With r2SCAN+U, we obtain for the molybdenum 3d5/2 core state in Ca6MoO8 (space group I4/mmm, tetragonal) a binding energy from the valence band top of 229.18 eV.
Calculations on a (11-20) film of ScInS2 (about 7 Å thick (on the ordered crystal's own axes), with Se for the outermost S) with DFT-HSE06 yield a theoretical smallest direct gap of 1.891 eV.
With r2SCAN+rVV10, we obtain for FrRbO2 (space group C2/c, monoclinic) a mean Bader basin volume (Fr) of 39.3 Å³, a mean Bader basin volume (Rb) of 26.7 Å³ and a mean Bader basin volume (O) of 16.1 Å³.
Calculations on MgCdSe2 (space group Cm) with r2SCAN and r2SCAN+rVV10 yield an electronic permittivity of 5.14, an ionic permittivity of 2.81, a refractive index of 2.27, a birefringence of 0.029, a reflectance below the gap of 0.150 and an electronic polarisability of 15.1 Å³ per formula unit.